First-principles data

Calculations on Pr2MgPd4Ag2 (C2/m) with DFT-r2SCAN yield a unit cell volume of 355.7 Å³ and a number of atoms in the cell of 18.